Calculated properties

Calculations on LiGe2As3 (Imm2) with HSE06 hybrid DFT yield a cell volume (12 atoms) of 275.4 Å³. With r2SCAN+rVV10, we obtain for C8H14O12Zn (P-1, #2) a cell volume (Z = 1) of 298.2 Å³. Calculations on chalcopyrite magnesium silicon nitride with LAK yield a cell volume (16 atoms) of 169.6 Å³. Calculations on Li3BiO4 (I-42m, #121) with HSE06 hybrid DFT yield a cell volume (16 atoms) of 191.1 Å³ and a volume per atom of 11.94 Å³. Calculations on WB (P-6m2) with DFT (PBE) yield a cell volume (2 atoms) of 23.06 Å³ and a volume per atom of 11.53 Å³. With r2SCAN meta-GGA, we obtain for CaPb(CO3)2 (R-3) a cell volume (hexagonal axes) of 402.9 Å³ and a number of formula units Z of 3. With DFT (PBEsol), we obtain for WC-type molybdenum mononitride a cell volume (Z = 1) of 19.76 Å³. With r2SCAN meta-GGA, we obtain for Ba3ZrTi2O9 (Cmm2, #35) a cell volume of 409.5 Å³ and a number of atoms in the cell of 30. With r2SCAN meta-GGA, we obtain for Y3Mg2N4Cl (P-3m1, #164) a cell volume of 298.6 Å³, a number of formula units Z of 2 and a volume per atom of 14.93 Å³. With r2SCAN meta-GGA, we obtain for TaAu4 (I4/mmm, #139) a cell volume of 174.7 Å³ and a number of atoms in the cell of 10. With vdW-DF, we obtain for CrMnP2S6 (C2, #5) a cell volume (20 atoms) of 429.5 Å³. With mBEEF, we obtain for Zr2Si (I4/mcm) a cell volume of 229.9 Å³ and a number of formula units Z of 4. Calculations on K2NaMnF6 (I4/mmm, #139) with DFT (PBE) yield a cell volume (Z = 2) of 304.0 Å³. Calculations on RhInSb (Cmce, #64) with r2SCAN+rVV10 yield a cell volume (Z = 8) of 488.4 Å³. Calculations on Th2Ge3Sb (Amm2, #38) with r2SCAN meta-GGA yield a cell volume (12 atoms) of 296.0 Å³ and a volume per atom of 24.67 Å³. With DFT (PBE), we obtain for otavite (cadmium carbonate) a cell volume (hexagonal axes) of 361.8 Å³, a number of atoms in the cell of 30 and a volume per atom of 12.06 Å³. Calculations on Mg3Ni2Rh (P-3m1) with r2SCAN meta-GGA yield a cell volume of 168.0 Å³, a number of formula units Z of 2 and a volume per atom of 14.00 Å³. With r2SCAN meta-GGA, we obtain for RhSbS (P213, #198) a cell volume (Z = 4) of 223.3 Å³ and a volume per atom of 18.60 Å³. With r2SCAN meta-GGA, we obtain for Hf2GeSi3 (Amm2) a cell volume of 199.1 Å³ and a number of formula units Z of 2. Calculations on HfTaCSi (R3m) with DFT (PBEsol) yield a cell volume (hexagonal axes) of 173.2 Å³ and a number of formula units Z of 3. With GFN1-xTB (tight binding), we obtain for anatase TiO2 (I41/amd) a cell volume of 122.1 Å³, a number of atoms in the cell of 12 and a volume per atom of 10.17 Å³. Calculations on Pb2ZrHfO6 (Pmm2, #25) with DFT-LDA yield a cell volume of 138.9 Å³ and a number of atoms in the cell of 10. Calculations on Na2CuO2 (Immm, #71) with DFT (PBEsol) (remark: doubtful: the run may have ended in a false, metastable or unconverged electronic or spin state) yield a cell volume of 131.0 Å³ and a number of atoms in the cell of 10. Calculations on HfSiF8 (Pca21, #29) with r2SCAN+rVV10 yield a cell volume (Z = 8) of 1008 Å³.